YNiGe3 (Cmmm, #65) / DFT (r2SCAN) / lightness (L*) 79 / CIELAB a* -1 / CIELAB b* 4 / C* (CIELAB color) 4
Mg3Pt4B3 (I-43d, #220) / DFT (r2SCAN) / lightness (L*) 79 / CIELAB a* 0.00 / CIELAB b* 8 / C* (CIELAB color) 8
In2GeTe4 (I-42m, #121) / r2SCAN+rVV10 / lightness (L*) 67 / CIELAB a* -3 / CIELAB b* -2 / C* (CIELAB color) 4
CaAgSn2 (Cmcm, #63) / DFT (r2SCAN) / lightness (L*) 77 / CIELAB a* 4 / CIELAB b* -4 / C* (CIELAB color) 5
Ti3O (Cmmm, #65) / DFT (r2SCAN) / lightness (L*) 80 / CIELAB a* -2 / CIELAB b* 2 / C* (CIELAB color) 3
SrPt6Ga4 (P-6m2) / DFT (r2SCAN) / lightness (L*) 79 / CIELAB a* 2 / CIELAB b* 1 / C* (CIELAB color) 2
Mg2Zr (C2/m, #12) / DFT (r2SCAN) / lightness (L*) 82 / CIELAB a* -1 / CIELAB b* 1 / C* (CIELAB color) 1
Sr4Zn6F19 (I23, #197) / DFT (r2SCAN) / lightness (L*) 10 / CIELAB a* -2 / CIELAB b* -14 / C* (CIELAB color) 14
Mg4Ga3 (P63/m, #176) / DFT (r2SCAN) / lightness (L*) 94 / CIELAB a* 0.00 / CIELAB b* 0.00 / C* (CIELAB color) 0.00
ScCuAl (P-62m, #189) / DFT (r2SCAN) / lightness (L*) 79 / CIELAB a* -1 / CIELAB b* -2 / C* (CIELAB color) 2
LaScAu2Ga2 (P-3m1, #164) / DFT (r2SCAN) / lightness (L*) 75 / CIELAB a* 1 / CIELAB b* -1 / C* (CIELAB color) 1
Zr3Cu4Ga4 (Immm) / DFT (r2SCAN) / lightness (L*) 77 / CIELAB a* -3 / CIELAB b* 6 / C* (CIELAB color) 7